formula  space group  method  result
InN (indium mononitride)  F$\bar{4}$3m  LDA  unit-cell volume 122.9 Å³; number of formula units Z 4
Ti$_5$Ir$_3$  P4/mmm  MACE-MPA-0 (machine-learned potential)  unit-cell volume 121.0 Å³; number of atoms in the cell 8
Hf$_6$Zr$_2$N  Fm$\bar{3}$m  r2SCAN  unit-cell volume 731.5 Å³; number of formula units Z 4; volume per atom 20.32 Å³
CuNiRh$_2$Te$_2$  P$\bar{4}$m2  r2SCAN  unit-cell volume 97.86 Å³; number of formula units Z 1; volume per atom 16.31 Å³
ZrAgIn  F-43m  HISS  unit-cell volume 269.2 Å³; number of formula units Z 4
B2 TmIn  -  r2SCAN  unit-cell volume (2 atoms) 50.38 Å³
LuY(BO$_3$)$_2$  P$\bar{1}$  r²SCAN0  unit-cell volume 348.6 Å³; number of atoms in the cell 30; volume per atom 11.62 Å³
Pt$_5$Cd  P4/mmm  PET-OMat-S (machine-learned potential)  unit-cell volume 97.08 Å³; number of atoms in the cell 6
RbAlS2  C2/c  r²SCAN+D4  unit-cell volume (Z = 4) 447.0 Å³
NaBi2  Fd-3m  LDA  unit-cell volume 796.0 Å³; number of formula units Z 8
La3Cd2Sn2  Immm  HSE06  unit-cell volume (Z = 2) 435.3 Å³
ScNiGe  P$\bar{6}$2m  PBEsol  unit-cell volume (9 atoms) 134.8 Å³